DFT results

Q: What does r2SCAN give for ullmannite-type BiIrS (remark: signs depend on the cell's orientation)?
A: The ions' part of the Pockels coefficient (r41) is 0.19 pm/V.

Q: What does r2SCAN give for GaAl$_{2}$(PO$_{4}$)$_{3}$ (C2) (remark: signs depend on the cell's orientation)?
A: The ions' part of the Pockels coefficient (r12) is -0.17 pm/V, the ions' part of the Pockels coefficient (r41) is -0.34 pm/V, the ions' part of the Pockels coefficient (r61) is -0.06 pm/V, the ions' part of the Pockels coefficient (r63) is -0.25 pm/V, the ions' part of the Pockels coefficient (r52) is -0.20 pm/V and the ions' part of the Pockels coefficient (r22) is -0.03 pm/V.

Q: What does r2SCAN give for PtSi3As2 (P1) (remark: signs depend on the cell's orientation)?
A: The ions' part of the Pockels coefficient (r12) is -0.01 pm/V, the ions' part of the Pockels coefficient (r61) is -0.02 pm/V, the ions' part of the Pockels coefficient (r21) is 0.09 pm/V, the ions' part of the Pockels coefficient (r62) is -0.07 pm/V, the ions' part of the Pockels coefficient (r52) is -0.01 pm/V and the ions' part of the Pockels coefficient (r41) is -0.06 pm/V.

Q: What does r2SCAN give for AgGaGeO$_{4}$ (I$\bar{4}$) (remark: signs depend on the cell's orientation)?
A: The ions' part of the Pockels coefficient (r13) is 1.56 pm/V, the ions' part of the Pockels coefficient (r41) is 0.20 pm/V, the ions' part of the Pockels coefficient (r63) is 0.90 pm/V and the ions' part of the Pockels coefficient (r51) is 0.58 pm/V.

Task: estimate the r2SCAN result for BaAg$_{2}$SiSeS$_{3}$ (P1) (remark: signs depend on the cell's orientation).
Answer: ions' part of the Pockels coefficient (r43) 2.86 pm/V, ions' part of the Pockels coefficient (r53) 2.86 pm/V, ions' part of the Pockels coefficient (r11) -1.31 pm/V, ions' part of the Pockels coefficient (r22) -1.08 pm/V, ions' part of the Pockels coefficient (r62) 1.42 pm/V and ions' part of the Pockels coefficient (r32) 0.83 pm/V

Q: What does r2SCAN give for half-Heusler HfPdSn (remark: signs depend on the cell's orientation)?
A: The ions' part of the Pockels coefficient (r41) is -0.77 pm/V.

Task: estimate the r2SCAN result for stannite-type CuZn$_{2}$InSe$_{4}$ (remark: signs depend on the cell's orientation).
Answer: ions' part of the Pockels coefficient (r63) -0.92 pm/V and ions' part of the Pockels coefficient (r41) -0.32 pm/V

Task: estimate the r2SCAN result for KIO$_{2}$F$_{2}$ (Pca2$_{1}$) (remark: signs depend on the cell's orientation).
Answer: ions' part of the Pockels coefficient (r33) 3.58 pm/V, ions' part of the Pockels coefficient (r42) 1.15 pm/V, ions' part of the Pockels coefficient (r13) 0.82 pm/V, ions' part of the Pockels coefficient (r23) -0.01 pm/V and ions' part of the Pockels coefficient (r51) 0.31 pm/V

Q: What does r2SCAN and r2SCAN+rVV10 give for MgGaAlTe$_{2}$Se$_{2}$ (P1) (remark: signs depend on the cell's orientation)?
A: The ions' part of the Pockels coefficient (r41) is -0.72 pm/V, the ions' part of the Pockels coefficient (r52) is -0.55 pm/V, the ions' part of the Pockels coefficient (r63) is 0.07 pm/V, the ions' part of the Pockels coefficient (r43) is -0.53 pm/V, the ions' part of the Pockels coefficient (r22) is -0.36 pm/V and the ions' part of the Pockels coefficient (r32) is -0.18 pm/V.

Task: estimate the r2SCAN result for HfW$_{2}$O$_{8}$ (P2$_{1}$3) (remark: signs depend on the cell's orientation).
Answer: ions' part of the Pockels coefficient (r41) -0.44 pm/V

Task: estimate the r2SCAN and r2SCAN+rVV10 result for BaAl4Se7 (Pc) (remark: signs depend on the cell's orientation).
Answer: ions' part of the Pockels coefficient (r33) -1.88 pm/V, ions' part of the Pockels coefficient (r53) -1.32 pm/V, ions' part of the Pockels coefficient (r13) 0.94 pm/V, ions' part of the Pockels coefficient (r42) 0.71 pm/V, ions' part of the Pockels coefficient (r51) 0.73 pm/V and ions' part of the Pockels coefficient (r23) 0.53 pm/V

Task: estimate the r2SCAN and r2SCAN+rVV10 result for Mg2ZnTe3 (Cc) (remark: signs depend on the cell's orientation).
Answer: ions' part of the Pockels coefficient (r33) -0.10 pm/V, ions' part of the Pockels coefficient (r62) -0.06 pm/V, ions' part of the Pockels coefficient (r11) 0.06 pm/V, ions' part of the Pockels coefficient (r21) -0.10 pm/V, ions' part of the Pockels coefficient (r42) 0.04 pm/V and ions' part of the Pockels coefficient (r23) 0.06 pm/V

Q: What does r2SCAN give for Sr$_{2}$BiAlS$_{5}$ (Cmc2$_{1}$) (remark: signs depend on the cell's orientation)?
A: The ions' part of the Pockels coefficient (r51) is -4.73 pm/V, the ions' part of the Pockels coefficient (r23) is -2.66 pm/V, the ions' part of the Pockels coefficient (r33) is -1.49 pm/V, the ions' part of the Pockels coefficient (r13) is -1.60 pm/V and the ions' part of the Pockels coefficient (r42) is 0.33 pm/V.

Q: What does r2SCAN and r2SCAN+rVV10 give for InAl$_{2}$As$_{3}$ (Cc) (remark: signs depend on the cell's orientation)?
A: The ions' part of the Pockels coefficient (r33) is 0.59 pm/V, the ions' part of the Pockels coefficient (r21) is 0.39 pm/V, the ions' part of the Pockels coefficient (r62) is 0.46 pm/V, the ions' part of the Pockels coefficient (r11) is -0.51 pm/V, the ions' part of the Pockels coefficient (r23) is -0.30 pm/V and the ions' part of the Pockels coefficient (r42) is -0.33 pm/V.

Task: estimate the r2SCAN result for RbGe3NbO9 (P-6c2) (remark: signs depend on the cell's orientation).
Answer: ions' part of the Pockels coefficient (r22) -0.82 pm/V

Q: What does r2SCAN give for ordered Sr$_{0.5}$Ca$_{0.5}$CO$_{3}$ (Pmc2$_{1}$) (remark: signs depend on the cell's orientation)?
A: The ions' part of the Pockels coefficient (r23) is -0.96 pm/V, the ions' part of the Pockels coefficient (r42) is -0.62 pm/V, the ions' part of the Pockels coefficient (r13) is 0.54 pm/V, the ions' part of the Pockels coefficient (r51) is 0.42 pm/V and the ions' part of the Pockels coefficient (r33) is 0.31 pm/V.